Calculated properties

compound, symmetry, case, functional, remark, barrier to splitting gaseous H2O in r2SCAN [eV]
NiSiV, No. 62, (210) facet, r2SCAN, "on (210), with the saddle 0.05 eV below the gas", 0.00